First-principles data

Crystal; Symmetry; Theory; Result
CaCu5-type Fe5Th; -; r²SCAN + spin-orbit coupling; Th orbital moment for magnetization along the c axis -0.050 μB
MnCo; Imma; r²SCAN + spin-orbit coupling; "Co orbital moment for magnetization along the c axis 0.052 μB; orbital moment of Co for a-axis magnetisation 0.057 μB"
hexagonal BaVS3; P63/mmc; r²SCAN + spin-orbit coupling; "V orbital moment for magnetization along the c axis -0.031 μB; S orbital moment for magnetization along the c axis 0.002 μB; orbital moment of V for a-axis magnetisation -0.017 μB; orbital moment of S for a-axis magnetisation 0.001 μB"
MnCoNiGa; F-43m; r²SCAN + spin-orbit coupling; "orbital moment of Mn for a-axis magnetisation 0.010 μB; orbital moment of Co for a-axis magnetisation 0.036 μB; orbital moment of Ni for a-axis magnetisation 0.022 μB"
monoclinic NiCr3As4; P2/m, monoclinic; r²SCAN + spin-orbit coupling; orbital magnetic moment of nickel with spins along the b axis 0.048 μB
Hf2VAl; P4/mmm; r²SCAN + spin-orbit coupling; "orbital moment of Hf for a-axis magnetisation -0.020 μB; orbital moment of V for a-axis magnetisation -0.086 μB"
tetragonal PtCo2Ti2; P4/mbm, tetragonal; r²SCAN + spin-orbit coupling; orbital moment of Co for a-axis magnetisation 0.035 μB
tetragonal GaCoBa; P4/nmm, tetragonal; r²SCAN + spin-orbit coupling; "Co orbital moment for magnetization along the c axis 0.066 μB; orbital moment of Co for a-axis magnetisation 0.087 μB"
tetragonal Ir6FeMo; P4/mmm, tetragonal; r²SCAN + spin-orbit coupling; "orbital moment of Fe for a-axis magnetisation 0.079 μB; Mo orbital moment for magnetization along the c axis -0.010 μB"
hexagonal Fe2W; P6_3/mmc, hexagonal; r²SCAN + spin-orbit coupling; orbital moment of W for a-axis magnetisation -0.050 μB
orthorhombic Ir2RuFe; Pmmm, orthorhombic; r²SCAN + spin-orbit coupling; "Fe orbital moment for magnetization along the c axis 0.104 μB; Ir orbital moment for magnetization along the c axis -0.007 μB; orbital moment of Ir for a-axis magnetisation -0.040 μB"
tetragonal MnW4; I4/m, tetragonal; r²SCAN + spin-orbit coupling; "Mn orbital moment for magnetization along the c axis 0.078 μB; orbital moment of Mn for a-axis magnetisation 0.093 μB"
orthorhombic PtRh3Co; Cmcm, orthorhombic; r²SCAN + spin-orbit coupling; "orbital magnetic moment of cobalt with spins along the b axis 0.078 μB; Co orbital moment for magnetization along the c axis 0.079 μB"
cubic GaPtRuFe; F-43m, cubic; r²SCAN + spin-orbit coupling; "orbital moment of Fe for a-axis magnetisation 0.031 μB; orbital moment of Ru for a-axis magnetisation -0.004 μB; orbital moment of Pt for a-axis magnetisation 0.062 μB"
Fe14CoZn; Cmmm; r²SCAN + spin-orbit coupling; "Co orbital moment for magnetization along the c axis 0.064 μB; orbital magnetic moment of cobalt with spins along the b axis 0.062 μB"
hexagonal SnCo2Sc; P6_3/mmc, hexagonal; r²SCAN + spin-orbit coupling; "orbital moment of Co for a-axis magnetisation 0.057 μB; Co orbital moment for magnetization along the c axis 0.053 μB"
tetragonal Zn3CoHf4; P4/mmm, tetragonal; r²SCAN + spin-orbit coupling; "Co orbital moment for magnetization along the c axis 0.076 μB; orbital moment of Co for a-axis magnetisation 0.071 μB"
orthorhombic Ni10HfSc; Pmmm, orthorhombic; r²SCAN + spin-orbit coupling; "orbital moment of Sc for a-axis magnetisation 0.000 μB; orbital moment of Hf for a-axis magnetisation -0.004 μB; orbital magnetic moment of scandium with spins along the b axis -0.003 μB"
rhombohedral Sn3Co2; R-3c, rhombohedral; r²SCAN + spin-orbit coupling; "Co orbital moment for magnetization along the c axis 0.047 μB; orbital moment of Co for a-axis magnetisation 0.055 μB"
cubic Co4ScCa; F-43m, cubic; r²SCAN + spin-orbit coupling; "orbital moment of Ca for a-axis magnetisation -0.002 μB; orbital moment of Sc for a-axis magnetisation -0.012 μB; orbital moment of Co for a-axis magnetisation 0.088 μB"
tetragonal GaVTi2; P4/mmm, tetragonal; r²SCAN + spin-orbit coupling; "V orbital moment for magnetization along the c axis -0.019 μB; orbital moment of V for a-axis magnetisation -0.018 μB"
orthorhombic PtRhNiMn; Pmmm, orthorhombic; r²SCAN + spin-orbit coupling; orbital moment of Ni for a-axis magnetisation 0.045 μB
orthorhombic IrNiCoV; Pmmm, orthorhombic; r²SCAN + spin-orbit coupling; "orbital magnetic moment of cobalt with spins along the b axis 0.068 μB; Co orbital moment for magnetization along the c axis 0.066 μB"
Y2MnAgC; P4/mmm; r²SCAN + spin-orbit coupling; Ag orbital moment for magnetization along the c axis -0.009 μB
tetragonal MnHfGe; I4/mmm, tetragonal; r²SCAN + spin-orbit coupling; orbital moment of Mn for a-axis magnetisation 0.005 μB
rhombohedral GdKTe2; R-3m, rhombohedral; r²SCAN + spin-orbit coupling; "orbital moment μL of Gd with magnetisation parallel to [124] 0.021 μB; orbital moment of Gd for a-axis magnetisation 0.019 μB"
Al2CrO5; Cmcm; r²SCAN + spin-orbit coupling; "Cr orbital moment for magnetization along the c axis -0.031 μB; orbital contribution to the Cr magnetic moment with spins oriented along [1 0.01 0] -0.031 μB"
tetragonal Pt2RuCr; P4/mmm, tetragonal; r²SCAN + spin-orbit coupling; "Cr orbital moment for magnetization along the c axis 0.043 μB; orbital moment of Cr for a-axis magnetisation 0.058 μB"
TiCoPdSn; F-43m; r²SCAN + spin-orbit coupling; "orbital moment μL of Co with magnetisation parallel to [1 −1 1] 0.054 μB; orbital moment μL of Co with magnetisation parallel to [110] 0.057 μB"
hexagonal Zn5Co; P-62m, hexagonal; r²SCAN + spin-orbit coupling; "Co orbital moment for magnetization along the c axis 0.089 μB; orbital moment of Co for a-axis magnetisation 0.102 μB"
FeCoSi; P-62m; r²SCAN + spin-orbit coupling; "Co orbital moment for magnetization along the c axis 0.031 μB; orbital moment of Co for a-axis magnetisation 0.029 μB"
tetragonal TiCrMnO6; P4_2nm, tetragonal; r²SCAN + spin-orbit coupling; Cr orbital moment for magnetization along the c axis -0.031 μB